{"compound": "B2Ni5Y", "space_group": "Immm, no. 71", "method": "DFT-r2SCAN", "bulk resistivity times mean free path along the axis where the product is largest [×10⁻¹⁶ Ω m²]": 15.9}
{"compound": "CuDyPb", "space_group": "P6_3/mmc, no. 194", "method": "DFT-r2SCAN", "bulk resistivity times mean free path along the axis where the product is largest [×10⁻¹⁶ Ω m²]": 43.0}
{"compound": "Ba3Au4", "space_group": "R-3", "method": "DFT-r2SCAN", "bulk resistivity times mean free path along the axis where the product is largest [×10⁻¹⁶ Ω m²]": 32.4}
{"compound": "Cu2MgNi", "space_group": "I4/mmm, no. 139", "method": "DFT-r2SCAN", "bulk resistivity times mean free path along the axis where the product is largest [×10⁻¹⁶ Ω m²]": 9.54}
{"compound": "Au6Pd5Sc", "space_group": "Immm, no. 71", "method": "DFT-r2SCAN", "bulk resistivity times mean free path along the axis where the product is largest [×10⁻¹⁶ Ω m²]": 13.4}
{"compound": "Cu2Zn7", "space_group": "P-31m, no. 162", "method": "DFT-r2SCAN", "bulk resistivity times mean free path along the axis where the product is largest [×10⁻¹⁶ Ω m²]": 9.38}
{"compound": "MnRh9Ti2", "space_group": "P4/mmm, no. 123", "method": "DFT-r2SCAN", "bulk resistivity times mean free path along the axis where the product is largest [×10⁻¹⁶ Ω m²]": 11.7}
{"compound": "Ag4In7Zn", "space_group": "P-3m1, no. 164", "method": "DFT-r2SCAN", "bulk resistivity times mean free path along the axis where the product is largest [×10⁻¹⁶ Ω m²]": 16.5}